First-principles data

At the r²SCAN+U+rVV10 level, FeCoRbCl$_{6}$ (No. 5) shows a ΔE$_{f}$ of -1.33 eV/atom.